We ran DFT (PBEsol) on WGeC2 (R3m) and found that its unit cell volume (hexagonal axes, Z = 3) is 148.7 Å³ and its volume per atom is 12.39 Å³.

When hexagonal HfRuN2 (P-6m2) is calculated with DFT (PBEsol), the volume of the conventional unit cell (4 atoms) is 42.90 Å³ and the volume per atom is 10.72 Å³.

When tetragonal ThCr2Ge2 (I4/mmm) is calculated with r2SCAN meta-GGA, the cell volume V is 189.8 Å³, the number of formula units Z is 2 and the volume per atom is 18.98 Å³.

When cubic HfSiO4 (F-43m) is calculated with SevenNet-l3i5 (machine-learned potential), the cell volume is 561.2 Å³ and the number of formula units Z is 4.

We ran DFT (PBEsol) on rhombohedral La2VNiO6 (R-3) (remark: not the ground state) and found that its unit-cell volume (hexagonal axes) is 345.5 Å³, its number of atoms in the cell is 30 and its volume per atom is 11.52 Å³.

We ran r2SCAN+SOC on monoclinic Pd2Ga (C2/m) and found that its conventional cell volume is 176.4 Å³, its number of formula units Z is 4 and its volume per atom is 14.70 Å³.

When rhombohedral NaPSe2 (R3m) is calculated with r2SCAN-L, the volume of the unit cell (hexagonal axes) is 263.0 Å³ and the number of formula units Z is 3.

We ran r2SCAN meta-GGA on orthorhombic NaCuHfTeSe2 (Cmcm) and found that its volume of the unit cell (24 atoms) is 575.0 Å³ and its volume per atom is 23.96 Å³.

We ran WC on rhombohedral CsBr3 (R-3m) (remark: doubtful: it relaxed to a cell whose proportions differ from the given one's by over 8%) and found that its volume of the unit cell (hexagonal axes, Z = 3) is 635.4 Å³.

When monoclinic Ni3AgSn3 (Cm) is calculated with DFT (PBEsol), the conventional cell volume (Z = 2) is 235.6 Å³.

When orthorhombic In3P2As (Immm) is calculated with mBEEF, the unit-cell volume is 256.4 Å³ and the number of formula units Z is 2.

When tetragonal MgYLa2O (P4/mmm) is calculated with r2SCAN meta-GGA, the unit-cell volume (Z = 1) is 127.8 Å³.

We ran r2SCAN+rVV10 on monoclinic MgCrO4 (P21/c) and found that its unit-cell volume (Z = 4) is 572.7 Å³.

When ZrGeSi4N8 (Pm) is calculated with PET-OMAD-S (machine-learned potential), the volume of the unit cell is 165.2 Å³, the number of formula units Z is 1 and the volume per atom is 11.80 Å³.

When hexagonal CaAl2P2 (P63/mmc) is calculated with r2SCAN meta-GGA, the volume of the unit cell is 213.4 Å³ and the number of formula units Z is 2.

When trigonal Cr6Al2O (P-3m1) is calculated with r2SCAN meta-GGA, the volume of the conventional unit cell is 103.2 Å³, the number of atoms in the cell is 9 and the volume per atom is 11.46 Å³.